Within HISS, the (110) face of Ti3Cu2Al4 in C2/m, no. 12 (film 11.2 angstroms in thickness) is found to have a DOS near EF (about ±0.2 eV) of 0.386 states/eV per atom.